Computed values

Formula  Space group  Functional  Result
AsBe<sub>2</sub>K<sub>2</sub>P  P-6m2  rSCAN  volume of the unit cell 129.9 Å³; number of formula units Z 1; volume per atom 21.66 Å³
Fe<sub>2</sub>NiW  P4/mmm  MACE-MPA-0 (machine-learned potential)  volume of the unit cell (4 atoms) 47.22 Å³
RhV  P4/mmm  r2SCAN+SOC  volume of the unit cell 26.79 Å³; number of atoms in the cell 2
Bi<sub>2</sub>InS<sub>6</sub>Sb  Cm  PBE+D3(BJ)  volume of the unit cell 472.9 Å³; number of formula units Z 2; volume per atom 23.65 Å³